crystal & symmetry & theory & remark & result \\
\hline
SrMg$_2$Tl & No. 123 & DFT-PBEsol & - & volume of the unit cell 115.0 Å³; number of formula units Z 1 \\
V$_2$WSi$_6$ & No. 21 & MACE-MPA-0 (machine-learned potential) & - & volume of the unit cell 232.2 Å³; number of formula units Z 2 \\
Zr2TiBi & Cmcm & DFT-PBEsol & - & volume of the unit cell 348.0 Å³; number of atoms in the cell 16; volume per atom 21.75 Å³ \\
AgBiSb$_2$Te$_4$ & No. 139 & MACE-MPA-0 (machine-learned potential) & - & volume of the unit cell (16 atoms) 499.0 Å³; volume per atom 31.19 Å³ \\
Ti$_3$Ga$_2$O & No. 213 & DFT-r2SCAN & - & volume of the unit cell (24 atoms) 317.8 Å³ \\
SrHfO$_3$ & No. 63 & r2SCAN+D3(BJ)-ATM & - & volume of the unit cell (20 atoms) 267.8 Å³; volume per atom 13.39 Å³ \\
Pb$_5$Se$_2$Te$_3$ & No. 71 & DFT-PBEsol & - & volume of the unit cell 628.3 Å³; number of formula units Z 2 \\
ZrPtS$_2$Te$_2$ & No. 8 & PET-MAD-S 1.6 (machine-learned potential) & - & volume of the unit cell 613.5 Å³; number of atoms in the cell 24 \\
anatase HfO$_2$ & - & SevenNet-0+D3(BJ) (machine-learned potential) & - & volume of the unit cell (12 atoms) 168.6 Å³ \\
W2GeSi & Fm-3m & DFT (LDA) & - & volume of the unit cell 226.7 Å³; number of atoms in the cell 16 \\
HfZrN2 & P4/mmm & SevenNet-0 (machine-learned potential) & - & volume of the unit cell 47.99 Å³; number of atoms in the cell 4 \\
Sr$_2$Pt$_4$Ge$_3$Bi & No. 115 & DFT-r2SCAN & - & volume of the unit cell 211.4 Å³; number of formula units Z 1; volume per atom 21.14 Å³ \\
Na2TlAgF6 & R3 & DFT-r2SCAN & - & volume of the unit cell (hexagonal axes, Z = 3) 448.5 Å³; volume per atom 14.95 Å³ \\
TlLa$_2$Cl$_7$ & No. 12 & r2SCAN+rVV10 & - & volume of the unit cell 670.2 Å³; number of atoms in the cell 20 \\
Cd$_2$HgSe$_3$ & No. 8 & DFT-r2SCAN & - & volume of the unit cell (12 atoms) 348.9 Å³; volume per atom 29.08 Å³ \\
C$_{18}$H$_{10}$Cl$_2$ & No. 2 & HSE06+D3 & - & volume of the unit cell (60 atoms) 643.4 Å³ \\
Ba$_2$CuFeO$_6$ & No. 123 & DFT-r2SCAN & - & volume of the unit cell 122.9 Å³; number of formula units Z 1 \\
LiPrO$_2$ & No. 123 & DFT-r2SCAN & - & volume of the unit cell 50.12 Å³; number of atoms in the cell 4 \\
CsPaOS₂ & P2₁/m & r2SCAN+rVV10 & - & volume of the unit cell 294.5 Å³; number of atoms in the cell 10 \\
Ca2ZrTiO6 & I4/m & DFT-PBE & - & volume of the unit cell (20 atoms) 248.1 Å³ \\
Fe$_4$AlGeO$_8$ & No. 198 & DFT-r2SCAN & - & volume of the unit cell (Z = 4) 576.2 Å³ \\
Hf5Zr & P-6m2 & PET-OMAD-S (machine-learned potential) & - & volume of the unit cell (6 atoms) 129.3 Å³ \\
Ba$_3$Cu$_2$S$_2$F$_4$ & No. 139 & optB86b-vdW & - & volume of the unit cell 417.3 Å³; number of atoms in the cell 22; volume per atom 18.97 Å³ \\
HgZnTe$_2$ & No. 156 & Stillinger-Weber (force field) & - & volume of the unit cell (4 atoms) 123.5 Å³; volume per atom 30.88 Å³ \\
LaYO$_3$ & No. 187 & DFT-r2SCAN & - & volume of the unit cell 103.4 Å³; number of atoms in the cell 5; volume per atom 20.68 Å³ \\
Cd6S2SeTe3 & Cm & DFT-r2SCAN & - & volume of the unit cell (Z = 2) 735.3 Å³ \\
FeCo$_4$ & No. 139 & DFT-PBE & - & volume of the unit cell 110.6 Å³; number of atoms in the cell 10; volume per atom 11.06 Å³ \\
CdZnSe$_2$ & No. 115 & DFT-PBEsol & - & volume of the unit cell (4 atoms) 100.5 Å³; volume per atom 25.12 Å³ \\
CaAlBr6 & Fm-3m & DFT-PBEsol & - & volume of the unit cell 1191 Å³; number of atoms in the cell 32 \\
LaCo2AsN & Cmcm & DFT-r2SCAN & doubtful & volume of the unit cell 291.6 Å³; number of atoms in the cell 20 \\
CsLi7(P2O7)2 & P-1 & DFT-r2SCAN & - & volume of the unit cell 625.0 Å³; number of atoms in the cell 52 \\
ZrPd & Cmcm & r2SCAN+D4 & - & volume of the unit cell (Z = 4) 151.4 Å³ \\